Computed values

* Al2TeS (P4/mmm): DFT (LDA) lowest optical phonon frequency at Γ (imaginary shown as negative) -186.2 cm-1
* Cd5HgTe6 (P31m): DFT (PBEsol) lowest optical phonon frequency at Γ (imaginary shown as negative) 24.81 cm-1, directionally averaged lattice thermal conductivity κL at 300 K 2.182 W/mK, lattice contribution to the c-axis thermal conductivity at 300 K 2.445 W/mK, average κL at 300 K (isotopically pure) 2.193 W/mK
* A15 V₃Au, +1.6% biaxial strain in the (110) plane: hybrid DFT (HSE06) lowest optical phonon frequency at Γ (imaginary shown as negative) 98.51 cm-1
* cubic Ba₂AuSb (Fm-3m): HISS+SOC lowest optical phonon frequency at Γ (imaginary shown as negative) 40.81 cm-1
* GeAs2Te4 (R-3m), -3.6% uniaxial strain along [1-100]: rVV10 lowest optical phonon frequency at Γ (imaginary shown as negative) -73.33 cm-1
* rock-salt calcium oxide, -2% biaxial strain in the (110) plane: BLYP+D3 lowest optical phonon frequency at Γ (imaginary shown as negative) 286.4 cm-1
* Ba2AgAuSb2 (Pc): DFT (PBEsol) lowest optical phonon frequency at Γ (imaginary shown as negative) 43.97 cm-1
* cubic calcium ferrate(IV) (Pm-3m), on the lattice of SrFeO3: HSE12 lowest optical phonon frequency at Γ (imaginary shown as negative) 54.82 cm-1
* orthorhombic Ta₆NiPt₃ (Amm2): PET-OMat-S (machine-learned potential) lowest optical phonon frequency at Γ (imaginary shown as negative) 49.42 cm-1
* trigonal In₃AlAs₄ (P3m1): DFT (r2SCAN) lowest optical phonon frequency at Γ (imaginary shown as negative) 38.37 cm-1
* orthorhombic Cs₄Na₂Li₂TeSe₃ (Fmm2), at 1.5 GPa: hybrid DFT (HSE06) lowest optical phonon frequency at Γ (imaginary shown as negative) 45.08 cm-1
* ScCuO2 (P-421m): GAM lowest optical phonon frequency at Γ (imaginary shown as negative) -95.92 cm-1
* rhombohedral NiCr₂SnO₆ (R3): MACE-MPA-0 (machine-learned potential) lowest optical phonon frequency at Γ (imaginary shown as negative) 166.9 cm-1
* wurtzite-derived Zn₃MoN₄: DFT (PBEsol) lowest optical phonon frequency at Γ (imaginary shown as negative) 104.2 cm-1
* triclinic K₂ScInI₄Br₂ (P-1), on the lattice of Rb2ScInI4Br2: DFT (PBEsol) lowest optical phonon frequency at Γ (imaginary shown as negative) 23.08 cm-1, average high-frequency dielectric constant 4.438, n∞ (orientational average) 2.107
* NiSi (Pmmn), +3.38% shear strain between [001] and [010]: DFT (PBEsol) lowest optical phonon frequency at Γ (imaginary shown as negative) 181.9 cm-1